{"formula": "trigonal Ga2Al4N5P", "sg": "P3m1", "xc": "r2SCAN+rVV10", "cell volume [Å³]": 143.8, "number of formula units Z": 1}
{"formula": "tetragonal LaYNi4As4", "sg": "P4/mmm", "xc": "r2SCAN", "cell volume [Å³]": 166.9, "number of atoms in the cell": 10}
{"formula": "ZrMoCN", "sg": "R3m", "xc": "PET-MAD-S 1.6 (machine-learned potential)", "cell volume (hexagonal axes) [Å³]": 135.9, "number of formula units Z": 3}
{"formula": "Ta5NbC3", "sg": "Cm", "xc": "PET-OMAD-S (machine-learned potential)", "cell volume [Å³]": 245.8, "number of atoms in the cell": 18}
{"formula": "tetragonal Sc4SbTe3", "sg": "I4/mmm", "xc": "r2SCAN", "cell volume [Å³]": 408.5, "number of formula units Z": 2}
{"formula": "orthorhombic In3P2Sb", "sg": "C2221", "xc": "PBE", "cell volume (Z = 4) [Å³]": 707.7}
{"formula": "tetragonal LaSbAs", "sg": "P4/nmm", "xc": "r2SCAN+rVV10", "cell volume (6 atoms) [Å³]": 164.3, "volume per atom [Å³]": 27.39}
{"formula": "rhombohedral AgNiAsO4", "sg": "R-3", "xc": "r2SCAN", "cell volume (hexagonal axes) [Å³]": 564.5, "number of formula units Z": 6}
{"formula": "L12 TiPd3", "xc": "LDA", "cell volume [Å³]": 56.30, "number of atoms in the cell": 4}
{"formula": "orthorhombic Mg3CdTe4", "sg": "Pmn21", "xc": "HSE06+D3", "cell volume [Å³]": 518.1, "number of formula units Z": 2}
{"formula": "monoclinic HfTi", "sg": "C2", "xc": "PBEsol", "cell volume (12 atoms) [Å³]": 229.3}
{"formula": "trigonal HfW2SiC4", "sg": "P3m1", "xc": "r2SCAN+rVV10", "cell volume [Å³]": 103.4, "number of atoms in the cell": 8}